First-principles data

According to DFT-r2SCAN, N4 Ti3 V1 (Pm-3m) has a phonon free energy at 50 K of 73 meV per atom, a phonon free energy at 100 K of 73 meV per atom, a phonon free energy at 200 K of 67 meV per atom, a phonon free energy at 298 K of 55 meV per atom, a phonon free energy at 600 K of -18 meV per atom and a phonon free energy at 1000 K of -169 meV per atom.

At the DFT-r2SCAN level, GdAlO3 perovskite (Pnma) (at 600 K) shows an ω at 50% κph accumulation of 71 cm^-1 and an ω at 90% κph accumulation of 457 cm^-1.